r2SCAN gives PtBa2Ge (No. 11) an electric field gradient (EFG) Vzz at germanium nuclei of 2.56 ×10²¹ V/m², a Ge NQCC (absolute value) of 12.1 MHz and a highest ν_NQR(Ge) of 2.02 MHz.

r2SCAN predicts that Hf4Ni2Al5 (P2/m) has an electric field gradient (EFG) Vzz at nickel nuclei of 5.33 ×10²¹ V/m², an asymmetry parameter of the electric field gradient at Ni of 0.72, a Ni NQCC (absolute value) of 20.9 MHz and a highest ν_NQR(Ni) of 11.3 MHz.

r²SCAN+U predicts that CrCm2SbO7 (No. 74) has an electric field gradient (EFG) Vzz at chromium nuclei of -3.52 ×10²¹ V/m², an asymmetry parameter of the electric field gradient at Cr of 0.61, a Cr NQCC (absolute value) of 12.8 MHz, a highest ν_NQR(Cr) of 6.77 MHz, an electric field gradient (EFG) Vzz at antimony nuclei of 11.9 ×10²¹ V/m² and an asymmetry parameter of the electric field gradient at Sb of 0.24.

r²SCAN+rVV10 gives In2BaSb2 (No. 194) an electric field gradient (EFG) Vzz at barium nuclei of 1.05 ×10²¹ V/m², an asymmetry parameter of the electric field gradient at Ba of 0.00, a Ba NQCC (absolute value) of 6.02 MHz, a highest ν_NQR(Ba) of 3.01 MHz, an electric field gradient (EFG) Vzz at indium nuclei of -8.72 ×10²¹ V/m² and an asymmetry parameter of the electric field gradient at In of 0.00.